Computed values

According to r2SCAN+rVV10, a trigonal In₂VTe₄(0001) slab [P-3m1, trigonal] has a valence band maximum below the vacuum level of 4.50 eV.